First-principles data

LAK predicts that MnFeTi4O8 (F-43m) (remark: doubtful; another spin order may be lower) has a total magnetic moment per formula unit of 5.00 μB.
DFT-PBEsol predicts that Bi2CuRuO6 (R3) (remark: not the ground state; doubtful: the cell's symmetry or starting geometry may have kept it from a lower structure) has a net magnetic moment of 1.25 μB/formula unit.
HSE06+D3 predicts that Tl7O2F3 (R3m) has a total spin moment of 0.00 μB per formula unit.
rev-vdW-DF2 gives Zr2S3Cl (P3m1) a total spin moment of 0.00 μB/formula unit.
DFT (r2SCAN) gives YbGdS3 (Cmcm) a magnetic moment of 0.00 μB/formula unit.
r2SCAN+U gives CoFe2CrO6 (R32) a total spin moment per formula unit of 0.00 μB.
DFT (r2SCAN) gives AlGaSi2O6 (Fmm2) a M_tot per f.u. of 0.00 μB.
DFT (r2SCAN) gives K2AgInF6 (R-3) a net moment of 0.00 μB/formula unit.
DFT-PBEsol predicts that Fe5HfB2 (Immm) has a magnetic moment per formula unit of 8.89 μB.
r2SCAN+rVV10 predicts that Ga2Cu2La4Si2BrF (R3m) has a total spin moment per formula unit of 0.00 μB.
r2SCAN+U predicts that Co2Si(P2O7)2 (C2/c) has a magnetic moment per formula unit of 0.00 μB.
r2SCAN+U gives VMnNaO4 (C2/c) a magnetic moment of 0.00 μB per formula unit.
DFT (r2SCAN) gives AlFe4Ge (P3m1) a total magnetic moment of 9.46 μB/formula unit.
DFT (r2SCAN) gives Al3Cs3OSe4S (P-1) a total magnetic moment of 0.00 μB per formula unit.
DFT (r2SCAN) predicts that Ta2ThCaO8 (C2) has a total magnetic moment of 0.00 μB per formula unit.
DFT (r2SCAN) gives NiCsAs (Pnma) (remark: the magnetic order is undecided) a total magnetic moment of 0.00 μB per formula unit.